{"compound": "YMn2Co2", "space_group": "I4/mmm", "method": "DFT (PBE)", "formation energy from the elements [eV atom⁻¹]": -0.03}
{"compound": "Ti(HF2)F2", "space_group": "C2/m", "method": "r2SCAN meta-GGA", "formation energy from the elements [eV atom⁻¹]": -2.95}